W6Mo (R-3), (14-50) surface
functional: r2SCAN meta-GGA
specific surface energy: 3.5 J/m2

Sc5Pd6Ag (Immm)
functional: r2SCAN meta-GGA
Im ε$_{inter}$ at ħω = 0.5 eV: 98
Im ε$_{inter}$ at ħω = 0.75 eV: 49
Im ε$_{inter}$ at ħω = 1 eV: 25
Im ε$_{inter}$ at ħω = 1.25 eV: 13
Im ε$_{inter}$ at ħω = 1.5 eV: 8.7
Im ε$_{inter}$ at ħω = 2 eV: 5.7

Zr$_{4}$RhCu$_{3}$ (R$\bar{3}$m, rhombohedral)
functional: r2SCAN meta-GGA
CIE L*: 77
a* (CIELAB colour): 2
CIELAB yellow-blue coordinate b*: 12
colour coordinate C* (CIELAB): 13

SrMg2AuSn (I4mm)
functional: r2SCAN meta-GGA
average Sr Bader charge: 1.40 e
average Mg Bader charge: 1.45 e
average Au Bader charge: -2.28 e
average Sn Bader charge: -2.03 e

In$_{2}$GaF$_{5}$ (C2/c, monoclinic)
functional: r2SCAN+rVV10
zz component of the In electric-field-gradient tensor in its principal axis system: -8.99 ×10²¹ V/m²
indium electric field gradient (EFG) asymmetry parameter: 0.56
modulus of the indium nuclear quadrupole coupling e²Qq/h: 168 MHz
In NQR frequency ν$_{NQR}$ (highest line): 27.2 MHz
zz component of the Ga electric-field-gradient tensor in its principal axis system: 6.83 ×10²¹ V/m²
gallium electric field gradient (EFG) asymmetry parameter: 0.43

Y3InO6 (R-3), Zr on Y's site, in the growth that favours it most
functional: r2SCAN with HSE06 band edges
E$_{f}$(q = +1, E$_{F}$ = E$_{VBM}$): -2.76 eV
E$_{f}$(q = -1, E$_{F}$ = E$_{VBM}$): 6.45 eV

alpha-As, uniaxially strained by -3% along [11$\bar{2}$0]
functional: r2SCAN+D3(BJ)
remark: doubtful
unit-cell edge length c: 10.97 Å
distance from As to its farthest first-shell neighbor: 2.527 Å
mean strain normal to the load axis: 2.044 %
experiment: unstrained As (trigonal, R-3m): a = 3.76, c = 10.548 Å

glassy GeSiTe (atomic ratio Ge:Si:Te = 27:34:39)
functional: r2SCAN with HSE06's shift
remark: a learned potential made the glass; this method failed a lab check: Tauc gap, between like materials
calculated Tauc gap: 0.738 eV

SrPt$_{2}$Hg$_{3}$ (P6/mmm, hexagonal), at the lattice parameters of SrPt$_{2}$Zn$_{3}$
functional: mBEEF
mean density of states in a window of roughly ±0.2 eV centred on E$_{F}$: 0.369 states/eV per atom

Ca$_{4}$SbBr$_{5}$ (Cmmm, orthorhombic)
functional: HSE06 hybrid DFT
calculated VBM–CBM gap: 2.5 eV

ordered AlP$_{0.25}$As$_{0.5}$Sb$_{0.25}$ (R3m, rhombohedral)
functional: r2SCAN+D4
enthalpy of formation: -0.5 eV atom⁻¹

ZrAu$_{8}$ (I4/mmm, tetragonal)
functional: r2SCAN meta-GGA
g(E$_{F}$): 0.47 per eV per atom

Pd3Ag2Zn (Cmmm)
functional: r2SCAN meta-GGA
bare intraband plasma frequency ħω_p: 5.77 eV
minimum unscreened plasma energy over polarizations: 5.51 eV
−Re(ε)/Im(ε) at a wavelength of 633 nm: 0.39
opaque-surface solar absorptance α$_{sol}$: 36 %
T$_{lum}$ (film thickness 10 nm): 27 %
width of the hyperbolic region: 0.00 eV

CuCrP$_{2}$S$_{6}$ (P2$_{1}$/c, monoclinic)
functional: r2SCAN+rVV10
c$_{v}$ at 298 K: 0.568 J/g·K

Ni$_{4}$GaSi (Pmc2$_{1}$, orthorhombic)
functional: r2SCAN meta-GGA
Im ε$_{inter}$ at ħω = 3 eV: 9.5
Im ε$_{inter}$ at ħω = 5 eV: 9.3

RhAsTe (P213), at 600 K
functional: r2SCAN meta-GGA
lattice contribution to the thermal conductivity: 9.2 W/(m·K)
lattice contribution to thermal conductivity in the isotopically pure limit: 9.4 W/(m·K)
phonon thermal conductivity for a grain size of 100 nm: 6.1 W/(m·K)
phonon thermal diffusivity D$_{ph}$: 4.5 mm²/s
isochoric volumetric heat capacity: 2.05 MJ/(m³ K)
anharmonic linewidth/frequency (heat-capacity-weighted, %): 0.52

glassy Hf$_{25.9}$Al$_{6.5}$Nb$_{1.7}$O$_{65.9}$
functional: r2SCAN meta-GGA
remark: a learned potential made the glass
low-frequency dielectric constant: 18.220

Ba$_{3}$Fe$_{2}$O$_{6}$ (I4/mmm, tetragonal)
functional: r2SCAN with the gap of HSE06, with independent particles
k$_{film}$(248 nm): 1.18
thin-film refractive index (n) at λ = 248 nm: 1.94

La6FeGe2S14 (P3), at 300 K
functional: r2SCAN meta-GGA
κ$_{L}$ along a in a single 100 nm grain: 0.57 W/(m·K)
lattice contribution to the thermal conductivity along b within one grain of size 100 nm: 0.57 W/(m·K)
lattice thermal conductivity along the c axis within a single 100 nm grain: 0.75 W/(m·K)

C$_{12}$H$_{17}$N$_{3}$O$_{3}$ (P$\bar{1}$, triclinic)
functional: r2SCAN+rVV10
electron effective mass m$_{e}$* at 10° from a: 2.4 m_0
electron effective mass m$_{e}$* (8° off the b-axis): 6.8 m_0

AuIrF6 (P-1)
functional: r2SCAN+rVV10
enthalpy of formation: -1.4 eV atom⁻¹

BaMn$_{2}$TiSi$_{2}$O$_{10}$ (P2$_{1}$/m, monoclinic)
functional: r2SCAN+U
total magnetic moment per atom: 0.5 μB per atom

NaTl-type LiGa
functional: r2SCAN meta-GGA
remark: metallic, and in good metals electrons carry most of the heat
carrier thermal conductivity LσT at 300 K calculated with PBEsol: 19 W/(m·K)
bulk modulus divided by modulus of rigidity: 1.16
compressional wave velocity: 5.04 km/s
shear-wave speed c$_{s}$: 3.19 km/s
average speed of sound: 3.51 km/s
Θ$_{D}$: 426 K
κ$_{min}$: 1.1 W/(m·K)

BaBe$_{8}$As$_{2}$P$_{4}$ (I$\bar{4}$m2, tetragonal)
functional: r2SCAN+rVV10
remark: without scattering by electrons
r2SCAN phonon thermal conductivity in the a direction at 300 K from Boltzmann transport theory: 9.87 W/(m·K)
b-axis lattice thermal conductivity at 300 K from the Boltzmann transport equation with r2SCAN: 9.87 W/(m·K)
lattice thermal conductivity along [001] at 300 K obtained by solving the BTE with r2SCAN force constants: 2.63 W/(m·K)
direction-averaged phonon thermal conductivity of the isotopically pure crystal at 300 K from the Boltzmann transport equation with r2SCAN: 7.47 W/(m·K)
largest principal value of the r2SCAN BTE lattice thermal conductivity tensor at 300 K: 9.87 W/(m·K)